{"formula": "HfTi2Al4", "sg": "I4/mmm", "xc": "PET-MAD-S 1.6 (machine-learned potential)", "arithmetic mean of the Voigt and Reuss shear moduli [GPa]": 71.92, "Young's modulus (Voigt–Reuss–Hill average) [GPa]": 176.4, "second-order elastic constant C11 [GPa]": 203.4, "second-order elastic constant C12 [GPa]": 89.89, "second-order elastic constant C13 [GPa]": 63.00, "second-order elastic constant C33 [GPa]": 148.3}
{"formula": "O12Rb2U3Zr", "sg": "No. 166", "xc": "DFT-r2SCAN", "U–O nearest-neighbor distance [Å]": 2.00, "Zr–O nearest-neighbor distance [Å]": 2.09, "Rb–O nearest-neighbor distance [Å]": 3.41}
{"formula": "Ca2GaO5Rh", "sg": "No. 36", "case": "at 600 kelvin", "xc": "DFT-r2SCAN", "50% quantile of the κL-weighted phonon frequency distribution for a 100 nm grain size [1/cm]": 106, "90% quantile of the κL-weighted phonon frequency distribution for a 100 nm grain size [1/cm]": 275}
{"formula": "LaSb2Sn", "sg": "No. 20", "xc": "r2SCAN+rVV10", "N(EF) with SOC [per eV per atom]": 0.52}
{"formula": "Zn–Si–B–O glass (16.2 at.% Zn, 13.4 at.% Si, 11 at.% B and 59.4 at.% O)", "xc": "DFT-r2SCAN", "remark": "a learned potential made the glass", "ε(0)": 6.701}
{"formula": "NiV2O6", "sg": "P-1", "xc": "r2SCAN+U", "ΔEf [eV/atom]": -2.11}
{"formula": "In0.5625Al0.4375As0.5Sb0.5/GaSb heterojunction, pseudomorphic on GaSb(001)", "xc": "HSE06+SOC", "conduction band discontinuity ΔEc (positive if higher in GaSb) [eV]": 0.124, "valence band discontinuity ΔEv (positive if higher in In0.5625Al0.4375As0.5Sb0.5) [eV]": -0.447, "theoretical band gap of In0.5625Al0.4375As0.5Sb0.5 [eV]": 0.912, "theoretical band gap of GaSb [eV]": 0.589}
{"formula": "S2SnZn", "sg": "No. 160", "xc": "r2SCAN+rVV10", "mean atomic volume [Å³ per atom]": 24.3}
{"formula": "C16H8O10Sc2", "sg": "No. 98", "xc": "r2SCAN+rVV10", "rigidity modulus [GPa]": 9.9, "Young's modulus [GPa]": 27.3, "Poisson's ratio": 0.38, "mass per unit volume [g/cm^3]": 1.02, "B [GPa]": 36.8, "universal anisotropy": 23}
{"formula": "FeO8P2Ti", "sg": "No. 1", "xc": "DFT-HSE06", "maximum magnitude of the atomic-sphere moment μ(Fe) [μB]": 3.56}
{"formula": "CsHTe", "sg": "P21/m", "case": "at 2 GPa", "xc": "BEEF-vdW", "mean atomic volume [Å³ per atom]": 32.9}
{"formula": "Al3Sc2Zn", "sg": "No. 69", "xc": "DFT-r2SCAN", "mean Bader basin volume V_Bader of Sc [Å³]": 12.2, "mean Bader basin volume V_Bader of Zn [Å³]": 23.6, "mean Bader basin volume V_Bader of Al [Å³]": 19.9}
{"formula": "Pt3RhTe8", "sg": "No. 12", "xc": "r2SCAN+rVV10", "rigidity modulus [GPa]": 35.9, "Young's modulus [GPa]": 88.6, "Poisson's ratio": 0.23, "mass per unit volume [g/cm^3]": 9.54, "B [GPa]": 45.2, "universal anisotropy": 2.2}
{"formula": "BiSb3Se4Te2", "sg": "No. 8", "case": "two-dimensional structure, 3-layer slab", "xc": "r2SCAN+rVV10", "remark": "doubtful", "VBM depth below vacuum [eV]": 5.52}
{"formula": "Ag2In2SSe3", "sg": "No. 5", "xc": "r2SCAN and r2SCAN+rVV10", "ε∞": 7.71, "ε_ion": 3.18, "refractive index n": 2.78, "birefringence magnitude": 0.011, "below-bandgap Fresnel reflectance": 0.221, "electronic polarizability [Å³ per formula unit]": 34.9}
{"formula": "dilute alloy of Cd in Cu", "xc": "DFT-r2SCAN", "concentration derivative of the stacking fault energy [mJ/m² per at.%]": -2.86, "γSF of the pure metal [mJ/m²]": 51.1, "solute misfit volume [Å³]": 8.48}
{"formula": "AgNi3Sb4Sr2", "sg": "No. 115", "xc": "DFT-r2SCAN", "bulk modulus K [GPa]": 78}
{"formula": "BaGe3Ir", "sg": "No. 42", "xc": "DFT-r2SCAN", "cell parameter a [Å]": 6.442, "lattice constant b [Å]": 6.461, "unit-cell edge length c [Å]": 10.24, "mass per unit volume [g/cm^3]": 8.535, "mean nearest-neighbour distance [Å]": 2.656, "average distance from Ba to its 17 nearest neighbors [Å]": 3.454}
{"formula": "AgAl2Au3", "sg": "No. 12", "xc": "DFT-r2SCAN", "ħω_p (intraband, unscreened) [eV]": 5.59, "smallest principal Drude plasma energy ħω_p [eV]": 5.30, "localized surface plasmon resonance quality factor −ε1/ε2 at 633 nm": 0.62, "absorptance averaged over the solar spectrum in the opaque limit [%]": 29, "visible transmittance T_vis at a film thickness of 10 nm [%]": 21, "hyperbolic window width [eV]": 0.00}
{"formula": "Ba2CdNpS5", "sg": "No. 36", "xc": "r2SCAN+rVV10 shifted to the HSE06 gap", "theoretical absorption onset relative to the band gap [eV]": 0.36, "direct absorption edge (α = 10 μm⁻¹) [eV]": 3.48, "direct optical absorption coefficient α at λ = 589 nm [per μm]": 0.00, "ideal PCE at 0.5 μm absorber thickness (direct transitions only) [%]": 10.1}
{"formula": "AgAu3Zn4", "sg": "No. 166", "case": "sheared by +1.12% between the [0001] and [11-20] axes", "xc": "DFT-PBEsol", "remark": "without LO-TO splitting", "ω_max(Γ) [1/cm]": 164}
{"formula": "U3Ni4Si4", "sg": "Immm", "xc": "DFT-r2SCAN", "electronic DOS at the Fermi energy [per eV per atom]": 0.99}
{"formula": "CuBe2AlTe4", "sg": "Pmn21", "xc": "HSE06+D3", "mean atomic volume [Å³ per atom]": 23.7}
{"formula": "TbTe2Tl", "sg": "No. 166", "xc": "full matrix elements in PBEsol, on HSE06's bands", "μn computed using full matrix elements [cm²/Vs]": 41}